Simulation summary

| Formula | Symmetry | Case | Theory | Remark | Result |
|---|---|---|---|---|---|
| magnesium selenide (100) [Fm-3m] covered by indium arsenide (100) [F-43m] | - | - | r2SCAN+rVV10 with HSE06 band edges | - | valence offset (film less substrate) 1.28 eV; conduction offset (film less substrate) -0.97 eV |
| Cu2RhBa2 | No. 166 | - | r2SCAN+rVV10 | - | mean Bader basin volume (Ba) 43.0 Å³; mean Bader basin volume (Rh) 24.5 Å³; mean Bader basin volume (Cu) 16.4 Å³ |
| Mn2Cr2Mo | No. 139 | (102)-oriented surface | r2SCAN+rVV10 | - | surface energy 2.6 J/m2 |
| BeCu2PbSe4 | Ama2 | - | GGA-PBEsol | - | density of states within about 0.4 eV of the Fermi level 0.416 states/eV per atom; energy relative to the I-42m order 20.97 meV/atom |
| TiCuF6 | No. 15 | - | r2SCAN+U | - | energy of formation -3.0 eV/atom |
| Ag2PbO2 | C2/c | at 300 K | r²SCAN | - | frequency below which heat is carried in 100 nm grains (50%) 45 cm-1; frequency below which heat is carried in 100 nm grains (90%) 301 cm-1 |
| WTeO6 | No. 148 | free holes | HSE06+SOC | - | highest power factor over relaxation time (300 K) 20 ×10¹⁰ W/(m K² s); highest power factor over relaxation time (600 K) 41 ×10¹⁰ W/(m K² s); highest power factor over relaxation time (900 K) 55 ×10¹⁰ W/(m K² s) |
| Ba2GeSe4 | No. 11 | - | r²SCAN | - | rms displacement along one axis (Ge, 0 K) 4.2 pm; rms displacement along one axis (Ge, 300 K) 11.1 pm; rms displacement along one axis (Se, 0 K) 4.9 pm; rms displacement along one axis (Se, 300 K) 13.3 pm; rms displacement along one axis (Ba, 0 K) 4.4 pm; rms displacement along one axis (Ba, 300 K) 12.8 pm |
| Ta4Ti2Si3C3 | No. 15 | - | r²SCAN | - | volume 13 Å³/atom |
| Zn4Te3Se | No. 160 | - | a calculation of effective masses (r2SCAN on HSE06's structure, without spin-orbit coupling) | - | distance from the electrons' edge to the other spin's 0.00 eV; electrons' distance to the next band at their edge 1.22 eV; holes' least distance to the next band, among the states near their edge 0.00 eV; hole mass in the lightest direction 0.42 mₑ; hole mass in the heaviest direction 2.83 mₑ; distance from the holes' edge to the other spin's 0.00 eV |
| NH4AgBr3 | P-4m2 | - | r²SCAN | - | quadrupole coupling size (H) 0.210 MHz; highest NQR line (H) 0.158 MHz |
| GaNi2CaSi | No. 107 | - | GGA-PBEsol | - | bulk modulus 99 GPa |
| VC2O6 | No. 122 | - | HSE | - | calculated least direct gap 2.34 eV |
| SrNi2Ga5 | Immm | - | r²SCAN | - | states at the Fermi level 0.26 per eV per atom |
| xenotime-type LuAsO4 | - | at 600 K | r²SCAN | - | frequency below which heat is carried in 100 nm grains (50%) 76 cm-1; frequency below which heat is carried in 100 nm grains (90%) 266 cm-1 |
| melt-quenched amorphous Y2O3 | - | nitrogen-for-oxygen substitution | HSE | this method missed its lab check; a learned potential made the glass | standard deviation over sites of the vertical level above valence band (charge 0 to +1) 0.30 eV; standard deviation over sites of the vertical level above valence band (charge 0 to -1) 0.37 eV; standard deviation over sites of the vertical level above valence band (charge -1 to 0) 0.24 eV |